Simulation summary

tetragonal Cu4Te2SeF (space group I-42m, No. 121) | r2SCAN meta-GGA | cell volume (Z = 2): 324.5 Å³ | volume per atom: 20.28 Å³
tetragonal Ag2LaMg2 (space group I4/mmm, No. 139) | r²SCAN+SOC | cell volume V: 238.5 Å³ | number of atoms in the cell: 10
Cu2CdGeSe3S (space group P1) | PET-OMat-S (machine-learned potential) | unit cell volume: 184.0 Å³ | number of atoms in the cell: 8 | volume per atom: 23.00 Å³
tetragonal NiCuCaP2 (space group I-4m2, No. 119) | MACE-MPA-0 (machine-learned potential) | unit cell volume (10 atoms): 150.3 Å³
tetragonal vanadyl molybdate (VMoO5) (space group P4/n, No. 85) | optB88-vdW | unit-cell volume (14 atoms): 188.7 Å³
CaPbSe2 (space group P4/mmm) | PET-OMAD-S (machine-learned potential) | unit cell volume (Z = 1): 108.2 Å³ | volume per atom: 27.06 Å³
trigonal In3PdAg2Au9 (space group P3m1, No. 156) | MACE-MPA-0 (machine-learned potential) | unit cell volume: 317.6 Å³ | number of atoms in the cell: 15
orthorhombic Ni4CoY (space group Cmmm, No. 65) | MACE-MPA-0 (machine-learned potential) | unit-cell volume: 164.7 Å³ | number of formula units Z: 2
1T-palladium ditelluride | HSE06+D3(BJ) | cell volume V: 68.37 Å³ | number of atoms in the cell: 3
orthorhombic magnesium orthotitanate (Mg2TiO4) (space group Imma, No. 74) | HSE06 hybrid DFT | unit cell volume (56 atoms): 597.7 Å³ | volume per atom: 10.67 Å³
MgAu5Cu4 (space group P4/mmm) | r2SCAN meta-GGA | unit-cell volume (10 atoms): 150.7 Å³
SnGe3 (space group P-4m2) | GFN1-xTB (tight binding) | cell volume: 104.3 Å³ | number of atoms in the cell: 4
t-tellurium | GGA-PBE | cell volume: 103.9 Å³ | number of atoms in the cell: 3
Bi2Se2Te (space group C2/m) | rev-vdW-DF2 | volume of the conventional unit cell: 308.7 Å³ | number of formula units Z: 2
triclinic Re2MoLa4LiO12 (space group P-1, No. 2) | HSE06 hybrid DFT | cell volume V (20 atoms): 255.0 Å³
Ag16Al8B8TeS31 (space group P1) | B3LYP | unit cell volume: 1268 Å³ | number of formula units Z: 1
tetragonal AlGa3P4 (space group P-4m2, No. 115) | GFN1-xTB (tight binding) | unit cell volume: 177.9 Å³ | number of formula units Z: 1
Li5Mn2NbO8 (space group I4/m) | r2SCAN meta-GGA | conventional cell volume (Z = 2): 286.7 Å³
indium nitride (InN) | PBEsol+D3(BJ) | unit cell volume: 60.54 Å³ | number of atoms in the cell: 4
monoclinic AlZnLa (space group C2/m, No. 12) | PET-OMat-S (machine-learned potential) | cell volume V: 279.1 Å³ | number of atoms in the cell: 12
monoclinic Ta2S5 (space group P2_1/m, No. 11) | r²SCAN+rVV10 | unit-cell volume: 271.0 Å³ | number of atoms in the cell: 14
orthorhombic dicalcium silicide | r2SCAN meta-GGA | cell volume V: 330.5 Å³ | number of atoms in the cell: 12
monoclinic GeSi3O8 (space group C2, No. 5) | GGA-PBEsol | cell volume V: 354.6 Å³ | number of formula units Z: 2
tetragonal GaTlSeTe (space group P4/mbm, No. 127) | GGA-PBE | unit cell volume (16 atoms): 479.5 Å³ | volume per atom: 29.97 Å³
2H-AgGaO2 (space group P63/mmc) | GGA-PBEsol | volume of the conventional unit cell: 95.56 Å³ | number of formula units Z: 2 | volume per atom: 11.95 Å³
hexagonal WTaTe4 (space group P-6m2, No. 187) | DFT-LDA | unit cell volume (Z = 1): 147.1 Å³ | volume per atom: 24.52 Å³
tetragonal B2CS (space group P-4m2, No. 115) | r²SCAN+rVV10 | unit cell volume (Z = 1): 35.08 Å³
monoclinic HgCu2PbSeS3 (space group Cm, No. 8) | r2SCAN meta-GGA | volume of the unit cell (16 atoms): 366.9 Å³
rhombohedral Pd3Te8 (space group R-3, No. 148) | MS0 | conventional cell volume (hexagonal axes, Z = 3): 804.6 Å³
tetragonal GaIr2LaSi (space group I4mm, No. 107) | PET-OMat-S (machine-learned potential) | unit cell volume (10 atoms): 184.8 Å³
monoclinic C38H22 (space group P2_1/c, No. 14) | PET-OMat-S+D3(BJ) (machine-learned potential) | volume of the conventional unit cell: 1254 Å³ | number of atoms in the cell: 120
orthorhombic HfSc2O5 (space group Cmcm, No. 63) | r2SCAN meta-GGA | unit cell volume (Z = 4): 428.8 Å³